First-principles data

formula, space group, method, result
Ti8Al2C3N3, No. 156, GGA-PBE, volume of the unit cell (Z = 1) 188.2 Å³
Nb3S4, No. 176, SevenNet-l3i5 (machine-learned potential), cell volume V 277.1 Å³; number of atoms in the cell 14
Cu12Ga3Ge, Fmm2, r2SCAN meta-GGA, unit-cell volume 781.6 Å³; number of atoms in the cell 64
NbTiGeSi3, No. 5, GGA-PBEsol, volume of the unit cell 173.8 Å³; number of formula units Z 2
C14H14N4O6, P-1, r2SCAN+D3(BJ), unit cell volume (Z = 1) 329.4 Å³
C15 ScAl2, Fd-3m, r2SCANh, conventional cell volume (Z = 8) 429.8 Å³
V3AsO8, No. 113, r2SCAN+U, unit cell volume 233.0 Å³; number of atoms in the cell 24
Mo2IrSi3, No. 123, PET-OMat-S (machine-learned potential), volume of the unit cell 82.80 Å³; number of atoms in the cell 6